Computed values

Q: What does r²SCAN+rVV10 with HSE06 band edges give for the monoclinic Ta2O5(111)/orthorhombic Sr2Si(100) interface?
A: The valence band offset ΔEv (positive if lower in Sr2Si) is -3.37 eV and the conduction band offset ΔEc (positive if lower in Sr2Si) is 0.53 eV.

Task: estimate the r²SCAN+rVV10 with HSE06 band edges result for the tetragonal Ba2SnO4(001)/cuprite Cu2O(110) interface.
Answer: valence band offset ΔEv (positive if lower in Cu2O) -1.84 eV and conduction band offset ΔEc (positive if lower in Cu2O) 0.625 eV

Q: What does r²SCAN+rVV10 give for F-43m CuBr(110) on P-4m2 AlInAs2(112) [zincblende (110)], fit 2 (remark: this method missed its lab check)?
A: The valence band offset ΔEv (positive if lower in AlInAs2) is 0.26 eV and the conduction band offset ΔEc (positive if lower in AlInAs2) is -0.01 eV.

Task: estimate the r²SCAN+rVV10 with HSE06 band edges result for the palmierite-type Ba3V2O8(0001)/trigonal GaPO4(0001) interface.
Answer: valence band offset ΔEv (positive if lower in GaPO4) 0.71 eV and conduction band offset ΔEc (positive if lower in GaPO4) -0.66 eV

Q: What does r²SCAN+rVV10 with HSE06 band edges give for P21/c As2Se3(010) on R-3m KErS2(10-14) (remark: 4f levels left out)?
A: The valence band offset ΔEv (positive if lower in KErS2) is 0.13 eV and the conduction band offset ΔEc (positive if lower in KErS2) is -1.10 eV.

Task: estimate the r²SCAN+rVV10 with HSE06 band edges result for the hexagonal WSe2(0001)/cubic RbAu(110) interface.
Answer: valence band offset ΔEv (positive if lower in RbAu) -1.51 eV and conduction band offset ΔEc (positive if lower in RbAu) -0.278 eV

Q: What does r²SCAN+rVV10 with HSE06 band edges give for the tetragonal AlInP2(100) [zincblende (110)]/orthorhombic BaTiO3(010) interface?
A: The valence band offset ΔEv (positive if lower in BaTiO3) is 3.35 eV and the conduction band offset ΔEc (positive if lower in BaTiO3) is 2.03 eV.

Q: What does r²SCAN+rVV10 with HSE06 band edges give for R-3m NiBr2(0001) on Fm-3m PbS(111)?
A: The valence band offset ΔEv (positive if lower in PbS) is -2.33 eV.